DFT results

Task: estimate the r2SCAN result for monoclinic EuF₇Na₃ (Cm).
Answer: cell volume per atom 14.3 Å³ per atom